Simulation summary

compound, space group, method, remark, result
ordered Hg₀.₁₂₅Cd₀.₈₇₅Te, "F4̄3m, cubic", r2SCAN+SOC, "The undoped crystal's own electrons and holes change the coefficient by 10 μV/K or more up to 10¹⁸ per cm³ at 900 K, and the second set's often at heavier doping and lower temperature too. Those values hang on the gap, and on giving electrons and holes the same relaxation time. r2SCAN usually makes a gap too narrow. HSE06 gives these bands a gap of 1.00 eV", undoped conductivity over relaxation time (600 K) 0.0064 ×10¹⁸ per Ω m s; undoped conductivity over relaxation time (900 K) 0.088 ×10¹⁸ per Ω m s
Ca2CoSi2O7, P-421m, r2SCAN+U, -, mean Bader charge (Ca) 1.66 e; mean Bader charge (Co) 1.38 e; mean Bader charge (Si) 3.30 e; mean Bader charge (O) -1.61 e
Sn₄Ag₂Ba₃, "C2/m, monoclinic", DFT (r2SCAN), -, permittivity at 633 nm (ε1) 3.6; permittivity at 633 nm (ε2) 14
Ag₂Se₃, "R3̄m, rhombohedral", HSE06+D3(BJ), -, energy of formation 0.12 eV per atom
PdNi₂Sb₆, "P3̄1m, trigonal", PBEsol+SOC, -, resistivity at 300 K (a) 24 μΩ cm; resistivity at 300 K (c) 18 μΩ cm
Sn₇Ru₅, "I4mm, tetragonal", DFT (r2SCAN), -, calculated band gap with spin-orbit coupling 0.00 eV
CaNaRb₂Cl₅, "Cmcm, orthorhombic", r2SCAN+rVV10, -, electron mass (along a) 0.48 m_e; electron mass (along c) 0.52 m_e; electron mass (along b) 0.66 m_e
MnCa₂F₆, "P4₂/mnm, tetragonal", r2SCAN+U, -, mean electron mass 0.59 electron masses
Ga₅Ru₆Mg, "Immm, orthorhombic", DFT (r2SCAN), -, mean Bader charge (Mg) 1.61 e; mean Bader charge (Ru) -0.64 e; mean Bader charge (Ga) 0.45 e
thortveitite-type Sc₂Si₂O₇, -, DFT (r2SCAN), -, mean phonon frequency (Sc) 285 cm-1; mean phonon frequency (Si) 589 cm-1; mean phonon frequency (O) 501 cm-1
amorphous Ge47Se38Te15, -, r2SCAN with HSE06's shift, a learned potential made the glass, refractive index at 1550 nm 3.757
WOs₃K₂O₁₂, "Cm, monoclinic", hybrid DFT (HSE06), -, calculated band gap 0.68 eV